[a symmetry test for piezoelectricity] potassium metasilicate (K2SiO3) in Cmcm, orthorhombic: maximum piezoelectric energy-harvesting FOM (e31,f)²/(ε_0ε_r) = 0.0 GPa, hydrostatic piezoelectric strain constant = 0.0 pC/N, largest shear component of the piezoelectric tensor dij = 0.0 pC/N, k²_max (thickness-shear mode) = 0.0 %